First-principles data

| Formula | Space group | Functional | Cell volume (6 atoms) [Å³] |
|---|---|---|---|
| HgO | P3221 | DFT (LDA) | 92.28 |